Simulation summary

Formula, Space group, Case, Method, Result
La4SnTe3, Cmmm, -, DFT (r2SCAN), ratio of the second-greatest to the greatest of the three principal plasma energies 0.99; share of sunlight that a flat surface absorbs 63 %; transmittance of daylight through a film 10 nm thick 49 %; plasmonic quality −ε1/ε2 at 633 nm 0.00; reflectance at 633 nm 33 %; contrast of the reflectance between polarisations at 633 nm 2 points
Ag2AlGaO4, P-3m1, -, "full matrix elements in PBEsol, on HSE06's bands", hole mobility from full matrix elements 10 cm²/(V s)
Ca2Cu2S5U, C2/m, -, DFT (r2SCAN), computed least direct gap 0.68 eV; computed band gap with spin-orbit coupling 0.24 eV
rock salt BrK, Fm-3m, n-type carriers, HSE06 + spin-orbit coupling, Seebeck coefficient at 600 K (doping 1e+18 per cm³) -458 μV/K; Seebeck coefficient at 600 K (doping 1e+19 per cm³) -264 μV/K; Seebeck coefficient at 600 K (doping 1e+20 per cm³) -100 μV/K
Cu4Te4Ti, I-42m, -, DFT (r2SCAN), magnetic moment 0.0 μB/atom
Br8CuIn2Rb, R-3, -, r²SCAN + spin-orbit coupling, valence spin splitting 0.00 meV; valence spin splitting coefficient α 0.00 eV Å; conduction spin splitting 0.00 meV; conduction spin splitting coefficient α 0.00 eV Å
CsBaCuBr4, P21/m, -, r²SCAN+rVV10, volume 33 Å³/atom
C4H5NO4Te, P-1, -, rVV10, density 2.624 g/cm³; mean distance to the nearest neighbour 1.299 Å; lattice constant a 5.760 Å; lattice constant b 7.383 Å; lattice constant c 8.426 Å; mean distance from the Te site to its 2 nearest neighbours 1.887 Å
In2SiTe, I-42d, (110) slab, r²SCAN+rVV10, surface ionization energy 5.0 eV
Ca2NpO4, Pbam, -, DFT (r2SCAN), volume 14 Å³/atom
Al2As6Sr5, Pbam, "(010) slab, Sr termination above Sr and As and, on the other side, Sr termination above As", r²SCAN+rVV10, mean surface energy 0.94 J/m²; mean tensile surface stress averaged over directions -0.2 N/m
MoNb3, P4/mmm, -, DFT (r2SCAN), nearest neighbours (Nb–Mo) 2.82 Å; nearest neighbours (Nb–Nb) 2.82 Å